Calculated properties

DFT-r2SCAN predicts that monoclinic Be$_{3}$GePN$_{5}$ [C2] has a density ρ of 4.00 g/cm3, an energy above the lowest-energy combination of other phases of 18 meV/atom and an atomization energy per atom of 5.25 eV atom⁻¹.

DFT-r2SCAN predicts that ClF5 [Cmc21] has a density ρ of 2.48 g/cm3, an energy above the lowest-energy combination of other phases of -202 meV/atom and an atomization energy per atom of 1.61 eV atom⁻¹.